DFT results

According to PET-OMAD-S (machine-learned potential), La2Zn2PSbO2 (P4mm) (uniaxial [100] strain of +1.5%) has a cell volume per atom of 19.1 Å^3/atom. At the HSE06 level, O on S's site next to a vacancy of W in 2H-WS2 (P63/mmc) (remark: O_S–v_W(-3) may not be converged; shallow levels aren't counted) shows a lowest stable q of -3 e. At the r²SCAN level, Zr5AuZn4 (P4/mmm) shows a perceptual lightness L* of 79, an a* coordinate in CIELAB color space of -2, a b* coordinate in CIELAB colour space of 4 and a chroma C* of 4. According to PBEsol, α-sodium tetrathioantimonate has a formation energy of -0.78 eV atom⁻¹. According to r²SCAN+U, Sr4FeRuO8 (Cmmm) (temperature: 600 K) has a median phonon mean free path for heat conduction of 9.8 nm, a median speed of heat-carrying phonons of 3.3 km/s and a median lifetime of heat-carrying phonons of 3.2 ps. At the HSE06 level, the (100) surface of MoIr4Cu3Al4 (C2) (12.2 Å film) shows a density of states within about 0.2 eV of the Fermi energy of 0.357 states/eV per atom. According to r²SCAN+rVV10, monoclinic HgCdO2(11-1) on a tetragonal CdGeAs2(110) substrate has an interfacial work of separation of 0.797 J/m², a d_min (film–substrate) of 1.76 Å and an interface dipole potential of -0.248 eV. At the rVV10 level, bismuth sulfide iodide (P21/m) shows a minimum optical phonon frequency ω_min at the Γ point (imaginary modes negative) of 39.50 cm-1.